DFT results

POBr<sub>2</sub>F (P2<sub>1</sub>/c, No. 14); HSE06+D3; magnetic moment 0.00 μB per formula unit